At the r²SCAN+rVV10 level, In3GaAlAs5 (R3m) (remark: doubtful: it includes the strain energy of another functional's geometry) shows an E_f of -0.4 eV/atom.
At the r2SCAN level, Pt2PdCaO6 (Cmmm, orthorhombic) shows an electron effective mass along the c axis of 1.7 m0, a me*[100] of 2.4 m0 and an electron effective mass along the b axis of 4.4 m0.